1. monoclinic Cu$_2$SiS$_3$ (Cc): r2SCAN+rVV10 formation energy -0.56 eV per atom